NbVB8 in C2/m was studied in AM05 (remark: doubtful: it includes the strain energy of another functional's geometry), where its formation energy from the elements equals -0.2 eV atom⁻¹.
A (001) surface slab of Ti2NbGe6 (~14 Å thick ({0001} of the parent hexagonal lattice), outermost Ti replaced by Hf) was studied in HISS, where its theoretical band gap equals 0.0 eV.
Within r2SCAN, YMg11Rh in C2/m is found to have a 4d orbital population per Y atom (occupied states) of 2.6, an occupied Y 4d band center relative to the Fermi level of -1.20 eV, a 4d orbital population per Rh atom (occupied states) of 9.0 and an occupied Rh 4d band center relative to the Fermi level of -2.03 eV.
Within HSE06, a samarium atom occupying a tantalum lattice site (SmTa) in Ta2O5 in Cm (Wyck. 2a, frac. coords. 0.48 0 0.45) (remark: further charges may be stable; 4f levels left out) is found to have a (2+/2-) thermodynamic transition level above the valence band edge of 0.97 eV and a (2+/2-) thermodynamic transition level below the conduction band edge of 3.66 eV.
Within r2SCAN, V4MnFe in C2/m is found to have a V-3d N(EF) per eV per V atom of 0.61, a Mn-3d N(EF) per eV per Mn atom of 0.30 and a Fe-3d N(EF) per eV per Fe atom of 0.24.
KLiCrO4 in I-4 (biaxial ε∥ = +1%, (001) plane) was studied in MGGAC, where its theoretical Eg^dir equals 3.554 eV.
Within LDA+SOC, HfMo2SiC4 in P3m1 (remark: doubtful: it includes the strain energy of another functional's geometry) is found to have a formation energy from the elements of 0.2 eV atom⁻¹.
Li8HfO6 in R-3 was studied in r2SCAN, where its Bader partial charge averaged over Li sites equals 0.88 e, its Bader partial charge averaged over Hf sites equals 2.63 e and its Bader partial charge averaged over O sites equals -1.61 e.
Within r2SCAN, Sc2PtAu in Amm2 is found to have a DOS at the Fermi level of 0.58 per eV per atom.
the Ag(110)/MnTe(0001) interface was studied in r2SCAN+rVV10, where its shortest distance across the interface equals 2.85 Å and its interfacial dipole equals -1.09 eV.
Within r2SCAN, Sc2Pd2Si3 in Cmcm (remark: metallic, and in good metals electrons carry most of the heat) is found to have a ratio of bulk modulus to shear modulus of 1.86, a P-wave velocity VP of 6.50 km s⁻¹, a transverse acoustic velocity of 3.64 km s⁻¹, a Debye-averaged speed of sound of 4.05 km s⁻¹, a Debye characteristic temperature of 475 K and a minimum phonon thermal conductivity of 1.2 W m-1 K-1.
Within r2SCAN, Cu2InAlSe4 in I-42m is found to have a bulk modulus B of 67 GPa.
Within PBEsol, MoCo4Pt in F-43m is found to have an atomic volume of 12 Å^3/atom.
Within LDA, Pb5Se3Te2 in Immm (at 2 GPa) is found to have an atomic volume of 28 Å^3/atom.
YPd2F11 in I4/mcm was studied in r2SCAN, where its energy separation ΔE to the next valence band equals 0.09 eV.
Ta4NbRu3 in P4/mmm was studied in r2SCAN, where its Ta-5d N(EF) per eV per Ta atom equals 0.45, its Nb-4d N(EF) per eV per Nb atom equals 0.30 and its Ru-4d N(EF) per eV per Ru atom equals 0.57.